Simulation summary

Compound, Method, Band-gap shift per unit pressure [meV/GPa], Calculated volumetric deformation potential of the energy gap [eV], Calculated V(∂Eg^dir/∂V) [eV], Bulk modulus (K) [GPa]
barićite (Mg₃(PO₄)₂·8H₂O), r2SCAN+rVV10, 125, -5.92, -5.92, 47.3